LiNO3 (R-3c) by r²SCAN → valence-band separation E_v1 − E_v2 0.00 eV
lanthanum iridium tin arsenide (La2Ir4SnAs3) (P-4m2) by r²SCAN → reflectivity (450 nm) 44 %, reflectivity (550 nm) 42 %, reflectivity (633 nm) 48 %, reflectivity (650 nm) 49 %
Nb-Co-Zn compound NbCo2Zn (P4/mmm) by r²SCAN → formation energy per atom -0.1 eV/atom
2H-ZnSe by r²SCAN → phonon free energy at 50 K 28 meV per atom, phonon free energy at 100 K 23 meV per atom, phonon free energy at 200 K 2 meV per atom, phonon free energy at 298 K -30 meV per atom, phonon free energy at 600 K -173 meV per atom, phonon free energy at 1000 K -421 meV per atom
Zr3C2O (C2/m) by r²SCAN → Δ_SC 0.13 meV, London length λ_L 48 nm, coherence length 750 nm, renormalized Sommerfeld coefficient γ_0(1 + λ_ep) 5.4 mJ/(K² mol of formula units), total DOS at the Fermi level (both spins) 0.27 per eV per atom, plasma frequency ω_p 4.9 eV
Mg2AgZn3 (Fmmm) by r²SCAN → ρλ along the worst axis 12.5 ×10⁻¹⁶ Ω m²
AuPd2InSn4 (P-3m1) by r²SCAN → formation energy per atom -0.3 eV/atom
Ti6Al2C (P-3m1), (20-21) surface by r²SCAN → vacuum work function 4.1 eV
Pb2RuFeNb2Li2 (P-4m2), SL with (m, n) = (2, 2) by BEEF-vdW (remark: doubtful: it includes the strain energy of another functional's geometry) → formation energy per atom 0.1 eV/atom
CdZn3Se4 (Amm2), (001) surface, ending in half a plane of Zn over Se, from the bulk band edges by r2SCAN+rVV10 → surface ionization potential 5.6 eV
LiC2O2 (C2/m), N dopant on an O site, Wyck. 4h, x/a = 0, y/b = 0.26, z/c = 0.5 by r2SCAN with HSE06 band edges → 0–0 transition energy for hole capture starting from charge state -1 2.65 eV, structural relaxation energy after a defect of charge -1 captures a hole 0.69 eV, average vibrational quantum for hole capture by a center of charge -1 108 meV, lower-bound estimate of the Huang–Rhys parameter S for hole trapping in charge state -1 6.3, classical hole capture barrier (q = -1) 1.40 eV, photoluminescence peak energy for radiative recombination of a valence-band hole with the defect in charge state -1 1.96 eV
Ra2H2Te (I4/mmm) by r2SCAN+rVV10 → maximum phonon wavenumber 948 cm⁻¹, zone-center wavenumber ν_LO of the highest longitudinal mode 948 cm⁻¹, average phonon frequency ⟨ω⟩ 341 cm⁻¹, Debye temp. (from avg. phonon frequency) 654 K, maximum phonon gap 566 cm⁻¹, zero-point vibrational energy 63.4 meV per atom
rubidium aluminum tin silicide (Rb2Al2SnSi) (P4mm) by r²SCAN → formation energy per atom -0.1 eV/atom
Ga6PAs5 (C2), neutral As vacancy (site 3 of 3), 36-atom cell, from the pure elements by r2SCAN+D3(BJ) (remark: doubtful: it includes the strain energy of another functional's geometry) → formation energy 4.0 eV
Nb-Cr-Ni compound NbCr2Ni9 (P4/mmm) by r²SCAN → D(E_F) 0.55 per eV per atom
PaBiSi2O8 (I-4m2) by r²SCAN → distance to the convex hull 36 meV per atom, cohesive energy E_c 6.29 eV/atom, calculated density 6.76 g/cm3, ΔE_f with SOC -2.856 eV/atom
GaLiSiSe4 (I222), (1 1 0) surface plane by r²SCAN → surface energy 0.1 J/m2
R-3m RbLuS2(10-14)/I4/mmm Sm2O2Te(103) stack by r2SCAN+rVV10 with HSE06 band edges (remark: 4f levels left out) → VBO (RbLuS2 relative to Sm2O2Te) -1.19 eV, CBO (RbLuS2 relative to Sm2O2Te) 0.0167 eV
HfTi2Ni3PdAs4 (Pm), at 600 K by r²SCAN → cubic anharmonicity of the forces at classical thermal amplitudes as a percentage of the harmonic term 25, 4ph percentage of the scattering rate of heat-carrying modes 6, tunnelling contribution as a percentage of thermal conductivity 9
strontium hafnium selenide (Sr2HfSe4) (I4/mmm) by GGA-PBEsol → formation energy per atom -1.6 eV/atom
2H-MoS2 (P6_3/mmc), vacancy–Ta complex (V_S–Ta_Mo) by HSE06 → magnetic moment (q = -1) 0 μ_B, magnetic moment (q = -2) 1 μ_B
Ti-Ta-Ru-Al compound TiTaRu3Al3 (Pmm2) by vdW-DF2 → electronic DOS in a window of about ±0.2 eV centered on the Fermi energy 0.680 states/eV per atom
C2/c PrNbO4(110) on R-3m LiRhO2(0001) by r2SCAN+rVV10 → work per unit area to separate the interface into two free surfaces 1.93 J/m2, shortest film–substrate distance 1.82 Å, interfacial dipole 0.35 eV
copper gallium aluminum selenide (Cu2GaAlSe4) (I-4), calculated at 600 K by r²SCAN → cubic anharmonicity of the forces at classical thermal amplitudes as a percentage of the harmonic term 29, 4ph percentage of the scattering rate of heat-carrying modes 25, tunnelling contribution as a percentage of thermal conductivity 5